First-principles data

When GaAlPSb (P3m1, trigonal) is calculated with CHGNet 0.3.0 (machine-learned potential), the unit cell volume is 98.19 Å³ and the number of atoms in the cell is 4.
We ran MACE-MPA-0+D3(BJ) (machine-learned potential) on BaHfAs2O8 (P-3, trigonal) and found that its cell volume V is 186.5 Å³ and its number of formula units Z is 1.
When YRh5 (P6/mmm, hexagonal) is calculated with PBE, the unit cell volume (6 atoms) is 102.0 Å³.
We ran PET-OMAD-S (machine-learned potential) on ScHfZrAl3 (Imm2, orthorhombic) and found that its unit cell volume is 447.5 Å³, its number of atoms in the cell is 24 and its volume per atom is 18.65 Å³.